Calculated properties

Crystal & Space group & System & Functional & Remark & Result \\
\hline
ZrHfN$_{2}$ & R-3m & - & r2SCAN & - & ε$_{1}$ at 633 nm -16; imaginary part of the dielectric constant at a wavelength of 633 nm 2.3 \\
Ca3Ge2As4 & P21/c & Se on As's site, site 4e at 0.0 0.56 0.75, in the growth that favours it most & r2SCAN with HSE06 band edges & further charges may be stable & formation energy at the VBM for charge state +1 0.30 eV; formation energy at the VBM for charge state -1 2.34 eV \\
InCd$_{3}$SbTe$_{3}$ & R3m & (11-20) surface plane & r2SCAN+rVV10 & - & specific surface energy 0.39 J/m² \\
Bi$_{2}$PtMg$_{6}$ & P-62m & - & r2SCAN & - & lightness (L*) 80; CIELAB a* -2; CIELAB yellow-blue coordinate b* 1; C* value in CIELAB color space 2 \\
Au2Bi3 & P63/mmc & - & AM05 & - & mean atomic volume 26.7 A^3/atom \\
GaZnPdPt & P4mm & with the lattice vectors of PtPdAgGa & vdW-DF2 & - & electronic DOS in a window of about ±0.2 eV centered on the Fermi energy 0.427 states/eV per atom; mean magnitude of the group velocity on the Fermi surface 5.819 10⁵ m/s \\
tetragonal chalcocite (Cu$_{2}$S) & - & - & r2SCAN & signs depend on the cell's orientation & piezoelectric strain constant d14 -1.8 pC/N \\
VMg$_{3}$I$_{8}$ & R-3m & - & r2SCAN+U+rVV10 & - & magnetic moment 0.00 Bohr magnetons per atom \\
AgY$_{3}$O$_{6}$ & P-1 & p-type transport & HSE06 with spin–orbit coupling & - & Seebeck coefficient at 900 K and a carrier concentration of 1e+18 cm⁻³ 790 μV K⁻¹; Seebeck coefficient at 900 K and a carrier concentration of 1e+19 cm⁻³ 592 μV K⁻¹; Seebeck coefficient at 900 K and a carrier concentration of 1e+20 cm⁻³ 394 μV K⁻¹; Seebeck coefficient at 900 K and a carrier concentration of 1e+21 cm⁻³ 197 μV K⁻¹ \\
Sn$_{2}$Te$_{3}$ & P-3m1 & - & Eliashberg theory (on r2SCAN's linear response, with PBEsol's spin-orbit correction) & - & Sommerfeld coefficient γ (r2SCAN, SOC-corrected where applicable) 9.37 mJ/(mol K²); anisotropic Eliashberg T$_{c}$ (r2SCAN, with any spin-orbit correction) 2.3 K; total EPC strength 0.72; r2SCAN superconducting transition temperature from isotropic Eliashberg theory including any spin-orbit correction 2.2 K; superconducting gap variation across the Fermi surface (r2SCAN, SOC-corrected where applicable) 46 %; clean-limit London penetration depth (r2SCAN, with any spin-orbit correction) 74 nm \\
MoV$_{4}$Ti & F-43m & - & r2SCAN & - & imaginary dielectric function ε$_{2}$ (interband only) at 3 eV 18; imaginary dielectric function ε$_{2}$ (interband only) at 5 eV 9.6 \\
SmB3O6 & C2/c & - & r2SCAN & - & elastic stiffness C46 58.0 GPa \\